First-principles data

r2SCAN+rVV10 gives RhS2O6F2 [No. 2] a mean electron mass of 14.00 m_e. r2SCAN+D3(BJ) predicts that Ca2PbBr6 [P-31m] has a mean electron mass of 1.41 m_e. r2SCAN+rVV10 predicts that K2TlAsBr6 [R3] has a mean electron mass of 0.65 m_e. PBEsol gives LiAgAl2Se4 [No. 82] a mean electron mass of 0.18 m_e.